Within r2SCAN + spin-orbit coupling, holes in Sr2Al2SiO7 (space group P21) (remark: The holes are so heavy that they may hop rather than move in bands, which the calculation assumes) is found to have a thermopower at 900 K for a doping level of 1e+18 cm⁻³ of 816 μV K⁻¹, a thermopower at 900 K for a doping level of 1e+19 cm⁻³ of 618 μV K⁻¹, a thermopower at 900 K for a doping level of 1e+20 cm⁻³ of 419 μV K⁻¹ and a thermopower at 900 K for a doping level of 1e+21 cm⁻³ of 219 μV K⁻¹. Within r2SCAN + spin-orbit coupling, mobile holes (h⁺) in cubic Mg4P6N12Se (space group I-43m) (remark: The holes are so heavy that they may hop rather than move in bands, which the calculation assumes) is found to have a thermopower at 900 K for a doping level of 1e+18 cm⁻³ of 879 μV K⁻¹, a thermopower at 900 K for a doping level of 1e+19 cm⁻³ of 681 μV K⁻¹, a thermopower at 900 K for a doping level of 1e+20 cm⁻³ of 482 μV K⁻¹ and a thermopower at 900 K for a doping level of 1e+21 cm⁻³ of 283 μV K⁻¹. Within r2SCAN + spin-orbit coupling, mobile holes (h⁺) in tetragonal AgCd2AlO4 (space group I-42m) (remark: The undoped crystal's own electrons and holes change the coefficient by 10 μV/K or more up to 10¹⁸ per cm³ at 300 K, up to 10²⁰ at 600 K and up to 10²⁰ at 900 K, and the second set's often at heavier doping and lower temperature too. Those values, of which some even have their sign reversed, hang on the gap, and on giving electrons and holes the same relaxation time. r2SCAN usually makes a gap too narrow. HSE06 gives these bands a gap of 1.34 eV) is found to have a thermopower at 900 K for a doping level of 1e+18 cm⁻³ of -122 μV K⁻¹, a thermopower at 900 K for a doping level of 1e+19 cm⁻³ of -113 μV K⁻¹, a thermopower at 900 K for a doping level of 1e+20 cm⁻³ of 71 μV K⁻¹ and a thermopower at 900 K for a doping level of 1e+21 cm⁻³ of 219 μV K⁻¹. Electrons as charge carriers in trigonal ZnSnTeO6 (space group P321) was studied in r2SCAN + spin-orbit coupling, where its thermopower at 900 K for a doping level of 1e+18 cm⁻³ equals -468 μV K⁻¹, its thermopower at 900 K for a doping level of 1e+19 cm⁻³ equals -274 μV K⁻¹ and its thermopower at 900 K for a doping level of 1e+20 cm⁻³ equals -109 μV K⁻¹. Mobile holes (h⁺) in triclinic LaCuW2O8 (space group P-1) was studied in HSE06 + spin-orbit coupling, where its thermopower at 900 K for a doping level of 1e+18 cm⁻³ equals 779 μV K⁻¹, its thermopower at 900 K for a doping level of 1e+19 cm⁻³ equals 581 μV K⁻¹, its thermopower at 900 K for a doping level of 1e+20 cm⁻³ equals 382 μV K⁻¹ and its thermopower at 900 K for a doping level of 1e+21 cm⁻³ equals 182 μV K⁻¹. Holes in LaYO2Se (space group P21/m) was studied in r2SCAN + spin-orbit coupling, where its thermopower at 900 K for a doping level of 1e+18 cm⁻³ equals 683 μV K⁻¹, its thermopower at 900 K for a doping level of 1e+19 cm⁻³ equals 485 μV K⁻¹, its thermopower at 900 K for a doping level of 1e+20 cm⁻³ equals 289 μV K⁻¹ and its thermopower at 900 K for a doping level of 1e+21 cm⁻³ equals 114 μV K⁻¹. Mobile holes (h⁺) in tetragonal potassium pentafluoroaluminate (K2AlF5) (space group P4/mmm) was studied in r2SCAN + spin-orbit coupling (remark: The holes are so heavy that they may hop rather than move in bands, which the calculation assumes), where its thermopower at 900 K for a doping level of 1e+18 cm⁻³ equals 835 μV K⁻¹, its thermopower at 900 K for a doping level of 1e+19 cm⁻³ equals 637 μV K⁻¹, its thermopower at 900 K for a doping level of 1e+20 cm⁻³ equals 438 μV K⁻¹ and its thermopower at 900 K for a doping level of 1e+21 cm⁻³ equals 238 μV K⁻¹. Mobile holes (h⁺) in monoclinic BaAs2 (space group Pc) was studied in HSE06 + spin-orbit coupling, where its thermopower at 900 K for a doping level of 1e+18 cm⁻³ equals -33 μV K⁻¹, its thermopower at 900 K for a doping level of 1e+19 cm⁻³ equals 493 μV K⁻¹, its thermopower at 900 K for a doping level of 1e+20 cm⁻³ equals 364 μV K⁻¹ and its thermopower at 900 K for a doping level of 1e+21 cm⁻³ equals 169 μV K⁻¹. Electrons as charge carriers in triclinic lithium aluminum molybdate (LiAlMo2O8) (space group P-1) was studied in HSE06 + spin-orbit coupling (remark: The electrons are so heavy that they may hop rather than move in bands, which the calculation assumes), where its thermopower at 900 K for a doping level of 1e+18 cm⁻³ equals -833 μV K⁻¹, its thermopower at 900 K for a doping level of 1e+19 cm⁻³ equals -635 μV K⁻¹, its thermopower at 900 K for a doping level of 1e+20 cm⁻³ equals -436 μV K⁻¹ and its thermopower at 900 K for a doping level of 1e+21 cm⁻³ equals -240 μV K⁻¹. Within HSE06 + spin-orbit coupling, electrons as charge carriers in coccinite (mercuric iodide) is found to have a thermopower at 900 K for a doping level of 1e+18 cm⁻³ of -450 μV K⁻¹, a thermopower at 900 K for a doping level of 1e+19 cm⁻³ of -258 μV K⁻¹ and a thermopower at 900 K for a doping level of 1e+20 cm⁻³ of -109 μV K⁻¹. Within r2SCAN + spin-orbit coupling, electrons as charge carriers in tetragonal TaGa3 (space group I4/mmm) (remark: The undoped crystal's own electrons and holes change the coefficient by 10 μV/K or more up to 10²¹ per cm³ at 300 K, up to 10²¹ at 600 K and up to 10²¹ at 900 K, and the second set's often at heavier doping and lower temperature too. Those values hang on the overlap, and on giving electrons and holes the same relaxation time. HSE06 gives these bands no gap) is found to have a thermopower at 900 K for a doping level of 1e+18 cm⁻³ of -30 μV K⁻¹, a thermopower at 900 K for a doping level of 1e+19 cm⁻³ of -31 μV K⁻¹, a thermopower at 900 K for a doping level of 1e+20 cm⁻³ of -34 μV K⁻¹ and a thermopower at 900 K for a doping level of 1e+21 cm⁻³ of -61 μV K⁻¹. Mobile holes (h⁺) in orthorhombic CaMg2CrN4 (space group Pmn21) was studied in HSE06 + spin-orbit coupling, where its thermopower at 900 K for a doping level of 1e+18 cm⁻³ equals 826 μV K⁻¹, its thermopower at 900 K for a doping level of 1e+19 cm⁻³ equals 628 μV K⁻¹, its thermopower at 900 K for a doping level of 1e+20 cm⁻³ equals 430 μV K⁻¹ and its thermopower at 900 K for a doping level of 1e+21 cm⁻³ equals 234 μV K⁻¹. Holes in Mg3HgO4 (space group Cmmm) was studied in HSE06 + spin-orbit coupling, where its thermopower at 900 K for a doping level of 1e+18 cm⁻³ equals 742 μV K⁻¹, its thermopower at 900 K for a doping level of 1e+19 cm⁻³ equals 544 μV K⁻¹, its thermopower at 900 K for a doping level of 1e+20 cm⁻³ equals 347 μV K⁻¹ and its thermopower at 900 K for a doping level of 1e+21 cm⁻³ equals 166 μV K⁻¹. Within HSE06 + spin-orbit coupling, mobile holes (h⁺) in hexagonal Sn6SiO8 (space group P63mc) is found to have a thermopower at 900 K for a doping level of 1e+18 cm⁻³ of 784 μV K⁻¹, a thermopower at 900 K for a doping level of 1e+19 cm⁻³ of 586 μV K⁻¹, a thermopower at 900 K for a doping level of 1e+20 cm⁻³ of 387 μV K⁻¹ and a thermopower at 900 K for a doping level of 1e+21 cm⁻³ of 186 μV K⁻¹. Within r2SCAN + spin-orbit coupling, holes in WAl5 (space group P6322) (remark: The undoped crystal's own electrons and holes change the coefficient by 10 μV/K or more up to 10²¹ per cm³ at 300 K, up to 10²¹ at 600 K and up to 10²¹ at 900 K, and the second set's often at heavier doping and lower temperature too. Those values, of which some even have their sign reversed, hang on the overlap, and on giving electrons and holes the same relaxation time. HSE06 gives these bands no gap) is found to have a thermopower at 900 K for a doping level of 1e+18 cm⁻³ of -5 μV K⁻¹, a thermopower at 900 K for a doping level of 1e+19 cm⁻³ of -5 μV K⁻¹, a thermopower at 900 K for a doping level of 1e+20 cm⁻³ of -5 μV K⁻¹ and a thermopower at 900 K for a doping level of 1e+21 cm⁻³ of -6 μV K⁻¹. Electrons in Sr4Bi2O (space group I4/mmm) was studied in HSE06 + spin-orbit coupling, where its thermopower at 900 K for a doping level of 1e+18 cm⁻³ equals -481 μV K⁻¹, its thermopower at 900 K for a doping level of 1e+19 cm⁻³ equals -308 μV K⁻¹ and its thermopower at 900 K for a doping level of 1e+20 cm⁻³ equals -153 μV K⁻¹. Within r2SCAN + spin-orbit coupling, electrons as charge carriers in hexagonal BaSb (space group P-62m) (remark: The undoped crystal's own electrons and holes change the coefficient by 10 μV/K or more up to 10¹⁹ per cm³ at 600 K and up to 10¹⁹ at 900 K, and the second set's often at heavier doping and lower temperature too. Those values hang on the gap, and on giving electrons and holes the same relaxation time. r2SCAN usually makes a gap too narrow. HSE06 gives these bands a gap of 0.50 eV) is found to have a thermopower at 900 K for a doping level of 1e+18 cm⁻³ of -244 μV K⁻¹, a thermopower at 900 K for a doping level of 1e+19 cm⁻³ of -279 μV K⁻¹, a thermopower at 900 K for a doping level of 1e+20 cm⁻³ of -240 μV K⁻¹ and a thermopower at 900 K for a doping level of 1e+21 cm⁻³ of -95 μV K⁻¹. Electrons in Ag2MgSnTe4 (space group I-4) was studied in r2SCAN + spin-orbit coupling (remark: The undoped crystal's own electrons and holes change the coefficient by 10 μV/K or more up to 10¹⁸ per cm³ at 600 K and up to 10¹⁹ at 900 K, and the second set's often at heavier doping and lower temperature too. Those values hang on the gap, and on giving electrons and holes the same relaxation time. r2SCAN usually makes a gap too narrow. HSE06 gives these bands a gap of 0.89 eV), where its thermopower at 900 K for a doping level of 1e+18 cm⁻³ equals -188 μV K⁻¹, its thermopower at 900 K for a doping level of 1e+19 cm⁻³ equals -335 μV K⁻¹, its thermopower at 900 K for a doping level of 1e+20 cm⁻³ equals -194 μV K⁻¹ and its thermopower at 900 K for a doping level of 1e+21 cm⁻³ equals -73 μV K⁻¹.